Calculated properties

TiSi in Cmmm was studied in RPBE, where its lowest optical phonon frequency at Γ (imaginary shown as negative) equals 122.9 cm^-1.

Within HSE06@PBE, zinc-blende beryllium sulphide is found to have a calculated lowest direct bandgap of 6.828 eV.

Within PBEsol, ScGeSi in Cmcm, #63 is found to have a crystallographic density Dx of 4.72 g cm⁻³ and a DOS at the Fermi level of 0.36 per eV per atom.

Within PBE, ZnLiCsCl₄ in I-4, #82 is found to have an enthalpy of formation of -1.7 eV/atom.

Within r2SCAN, Ir₃Hf₃B₂As in P-6, #174 is found to have a shear elastic modulus of 103 GPa and a Young's modulus (Y) of 269 GPa.

Within r2SCAN, Ti₂ZrO in Cmmm, #65 is found to have an enthalpy of formation of -1.6 eV/atom.

Within r2SCAN, antifluorite magnesium stannide (+1.5% biaxial strain in the (001) plane) is found to have an electronic density of states near the Fermi level (within about 0.2 eV) of 0.030 states/eV per atom, a strain energy of 3.445 meV/atom and a mean in-plane normal stress in the tension-positive convention of 1.372 GPa.

A sheet of PbBr2 in Pnma (3 layers) was studied in r2SCAN+rVV10, where its cleavage energy Ecl equals 0.2 J/m².

Within PET-OMAD, palladium diphosphide (PdP₂) in C2/c, #15 is found to have a (∂P/∂T)_V at room temperature (MLIP) of 1.85 MPa/K.

GaBaGeH in P3m1, #156 was studied in PBE, where its crystallographic density Dx equals 5.37 g cm⁻³, its E_hull (compound itself excluded from the hull) equals -23 meV/atom and its cohesive energy equals 3.14 eV/atom.

The point defect Sn_Sc (12-fold site) in ScBAs₂ in Cm, #8 (1 in 9) was studied in LDA, where its electronic density of states near the Fermi level (within about 0.4 eV) equals 0.280 states/eV per atom.

Within AM05, NbTaCN in P3m1, #156 (+1.2% uniaxial strain along [0001]) is found to have an electronic density of states near the Fermi level (within about 0.2 eV) of 0.531 states/eV per atom and a Fermi velocity averaged over the Fermi surface of 3.694 10⁵ m/s.

Within PBE0, ordered AlAs₀.₅P₀.₅ in P-4m2, #115 (remark: doubtful: it includes the strain energy of another functional's geometry) is found to have a formation energy referenced to the F-43m phases of AlAs and AlP of 8.515 meV/atom.

NiK₂O₃ in Cmcm, #63 was studied in r2SCAN+rVV10, where its enthalpy of formation equals -1.3 eV/atom.

Within r2SCAN+rVV10, SrSbTe2 in P4/mmm is found to have an average volume per atom of 34 Å3/atom.

Within HSE06, Sr3PbO4 in Pm-3m is found to have a calculated band gap of 2.2 eV.

Within PET-MAD-S 1.6 (machine-learned potential), Mg₂SrN₂ in P-3m1, #164 (+1.6% uniaxial strain along [11-20]) is found to have an average volume per atom of 15 Å3/atom.

Within r2SCAN+rVV10, Mo₃BaTe₃ in P6₃/m, #176 (wavelength: 633, thickness: 10) is found to have a b* color value (+ yellow, − blue) of -2, a chroma √(a*² + b*²) of 3, a solar absorptivity of a planar surface of 61 %, a daylight transmittance at a film thickness of 10 nm of 32 %, a hyperbolic window width ΔE of 0.21 eV and a ΔR between polarizations at 633 nm of 3 points.

Within a learned potential, quasi-harmonic to first order, on a structure that the potential relaxed and DFT didn't, SnRhMg in F-43m, #216 is found to have an orientationally averaged coefficient of linear thermal expansion α at room temperature from a machine-learned interatomic potential of 10.3 10⁻⁶/K, an average coefficient of linear thermal expansion between 300 and 1000 K from a machine-learned interatomic potential of 10.8 10⁻⁶/K, an average Grüneisen parameter at room temperature from a machine-learning potential of 1.56, an αV KT (300 K, ML potential) of 3.09 MPa/K, a MLIP-predicted coefficient of thermal expansion αa at room temperature of 10.3 10⁻⁶/K and a b-axis CTE at room temperature (ML potential) of 10.3 10⁻⁶/K.

Within RPBE, a (0001)-oriented surface of Nb₃Zr₂Mg₂B₁₂ in R-3m, #166 is found to have a DFT (RPBE) adsorption energy for H* of -0.09 eV, a DFT-RPBE CH₃ adsorption energy of 1.11 eV and a ΔE(*H) − ΔE(*CH₃) (GGA-RPBE) of -1.20 eV.

lithium ytterbium oxide (LiYbO₂) in I4₁/amd, #141 was studied in r2SCAN, where its crystallographic density Dx equals 7.35 g cm⁻³, its E_hull (compound itself excluded from the hull) equals 15 meV/atom and its cohesive energy equals 5.23 eV/atom.

Within PBE, Nb₂TiZrN₄ in I-4m2, #119 is found to have an electronic density of states near the Fermi level (within about 0.2 eV) of 0.468 states/eV per atom.

nitratine (sodium nitrate) was studied in PBE, where its calculated minimum vertical gap between the valence and conduction bands equals 3.31 eV.

Within r2SCAN+rVV10, Bi₂LaO₄I in P4/mmm, #123 is found to have a minimum optical phonon frequency at q = 0 of 56 cm^-1, a top of the phonon spectrum at Γ with the LO–TO correction applied of 512 cm^-1 and a mean wavenumber of the polar vibrational modes of 81 cm^-1.